DFT results

LuAg2 in No. 139
functional: DFT (PBEsol)
cell volume: 117.1 Å³
number of atoms in the cell: 6

ScBi2TiO6 in R3
functional: SevenNet-l3i5 (machine-learned potential)
cell volume (hexagonal axes): 402.3 Å³
number of formula units Z: 3

Ir2Te in No. 194
functional: MACE-MPA-0 (machine-learned potential)
remark: doubtful: it relaxed to a cell whose proportions differ from the given one's by over 8%
cell volume: 113.0 Å³
number of formula units Z: 2

Ni21Sn2B6 in No. 225
functional: DFT (r2SCAN)
cell volume: 1153 Å³
number of atoms in the cell: 116

Cu2FeF6 in No. 15
functional: r2SCAN+U
cell volume (36 atoms): 418.3 Å³

L12 NbCo3 in Pm-3m
functional: SCAN
cell volume (Z = 1): 46.34 Å³

RuNF2 in No. 14
functional: r2SCAN+rVV10
cell volume: 374.1 Å³
number of formula units Z: 8

LaIr2B2C in No. 139
functional: vdW-DF3-opt1
cell volume (Z = 2): 156.3 Å³
volume per atom: 13.03 Å³